Computed values

formula & symmetry & system & theory & result \\
\hline
orthorhombic SrZrO$_3$ & Pnma, orthorhombic & at 600 K & r2SCAN & lattice thermal conductivity (a) 2.2 W/(m K); lattice thermal conductivity (b) 2.3 W/(m K); lattice thermal conductivity (c) 2.2 W/(m K) \\
rhombohedral BaPtF & R-3m, rhombohedral & at 300 K & r2SCAN & lattice thermal conductivity (a) 8.0 W/(m K); lattice thermal conductivity (b) 8.0 W/(m K); lattice thermal conductivity (c) 3.0 W/(m K) \\
monoclinic Ca$_5$MnO$_6$ & C2/m, monoclinic & at 300 K & r2SCAN+U & lattice thermal conductivity 5.4 W/(m K); isotopically pure lattice thermal conductivity 5.4 W/(m K); lattice thermal conductivity in 100 nm grains 4.1 W/(m K); lattice thermal diffusivity 2.0 mm²/s; isochoric heat capacity 2.63 MJ/(m³ K); heat capacity weighted anharmonic linewidth percent of frequency 4.0 \\
Y2WO6 & P2/c & at 300 K & r2SCAN & lattice thermal conductivity (a) 4.4 W/(m K); lattice thermal conductivity (b) 5.7 W/(m K); lattice thermal conductivity (c) 4.2 W/(m K) \\
monoclinic MgBe$_2$Se$_3$ & Cc, monoclinic & at 300 K & r2SCAN & lattice thermal conductivity 19 W/(m K); isotopically pure lattice thermal conductivity 22 W/(m K); lattice thermal conductivity in 100 nm grains 8.8 W/(m K); lattice thermal diffusivity 11 mm²/s; isochoric heat capacity 1.76 MJ/(m³ K); heat capacity weighted anharmonic linewidth percent of frequency 0.60 \\
monoclinic CaY$_2$Te$_4$ & P2/m, monoclinic & at 300 K & r2SCAN+rVV10 & lattice thermal conductivity 3.7 W/(m K); isotopically pure lattice thermal conductivity 3.7 W/(m K); lattice thermal conductivity in 100 nm grains 2.6 W/(m K); lattice thermal diffusivity 3.1 mm²/s; isochoric heat capacity 1.18 MJ/(m³ K); heat capacity weighted anharmonic linewidth percent of frequency 1.2 \\
Al2SnO4 & Ama2 & at 600 K & r2SCAN & lattice thermal conductivity 2.8 W/(m K); isotopically pure lattice thermal conductivity 2.8 W/(m K); lattice thermal conductivity in 100 nm grains 2.3 W/(m K); lattice thermal diffusivity 1.0 mm²/s; isochoric heat capacity 2.64 MJ/(m³ K); heat capacity weighted anharmonic linewidth percent of frequency 3.5 \\
orthorhombic FeTeS & Pmn2$_1$, orthorhombic & at 600 K & r2SCAN & lattice thermal conductivity (a) 8.5 W/(m K); lattice thermal conductivity (b) 5.9 W/(m K); lattice thermal conductivity (c) 6.6 W/(m K) \\